Q: What does HSE06 + SOC give for holes in the valence band of SnTiF6 in C2/c, monoclinic?
A: The thermoelectric power (TEP) at 900 K with doping of 1e+18 per cubic centimetre is 768 μV K⁻¹, the thermoelectric power (TEP) at 900 K with doping of 1e+19 per cubic centimetre is 570 μV K⁻¹, the thermoelectric power (TEP) at 900 K with doping of 1e+20 per cubic centimetre is 372 μV K⁻¹ and the thermoelectric power (TEP) at 900 K with doping of 1e+21 per cubic centimetre is 178 μV K⁻¹.

Q: What does r2SCAN+U give for VNbSr2O6 in I4/m, tetragonal?
A: The shear modulus of elasticity is 94 GPa and the Young's modulus of elasticity is 238 GPa.

Task: estimate the r2SCAN with HSE06 band edges result for arsenic at the phosphorus position (As(P)) in SnAu3P7 in P21/m, monoclinic (at (0.26, 0.25, 0.71), Wyckoff 2e, for the growth condition that minimizes the defect's E_f).
Answer: formation energy at the VBM for charge state 0 0.14 eV

Q: What does HSE06 give for SnAg (110) in I4/m, tetragonal (7.5-Å-thick slab) (remark: doubtful: it includes the strain energy of another functional's geometry)?
A: The surface formation energy is 0.40 J m-2.

Task: estimate the r2SCAN result for schaurteite (Ca3Ge(SO4)2(OH)6·3H2O).
Answer: effective mass of electrons in the (001) plane 0.57 mₑ and electron effective mass along the c axis 0.52 mₑ

Task: estimate the r2SCAN result for SnAu8Cu2 in C2/m, monoclinic.
Answer: reflectivity (450 nm) 57 %, reflectivity (550 nm) 63 %, reflectivity (633 nm) 75 % and reflectivity (650 nm) 76 %

Task: estimate the r2SCAN+rVV10 result for C3H6BiN9O in P21/c, monoclinic.
Answer: elastic constant C46 -0.5 GPa

Task: estimate the r2SCAN+rVV10 shifted to the HSE06 gap result for RuCdKCl6 in P312, trigonal.
Answer: computed excess of the optical onset over the energy gap 0.13 eV, direct-transition absorption onset at α = 10 × 10⁴ cm⁻¹ 3.33 eV, α_dir(589 nm) 0.26 per μm and maximum theoretical PV efficiency for a 0.5-micrometer-thick absorber (direct absorption only) 11.8 %

Q: What does HSE06 give for RbPbCl3 (rubidium lead trichloride) in R-3, rhombohedral (+1.6% isotropic strain within the (11-20) plane)?
A: The computed E_g^dir is 4.778 eV, the energy difference ΔE with respect to the unstrained lattice is 0.729 meV atom⁻¹ and the avg. in-plane stress (+ = tension) is 0.223 GPa.

Q: What does r2SCAN give for BiIr2O6 in P-31m?
A: The size of the O NMR quadrupolar coupling C_Q is 5.07 MHz and the highest O NQR frequency is 1.51 MHz.

Task: estimate the PBEsol result for neutral oxygen at an interstitial site (O(i)) in Al3AgAu4Ca2 in P-4m2, tetragonal (30 atoms per supercell, pure elements as reference).
Answer: formation enthalpy -3.34 eV

Q: What does r2SCAN give for AlTi4GeC2 in P-6m2, hexagonal?
A: The average interband ε₂ between 800 and 2500 nm is 29.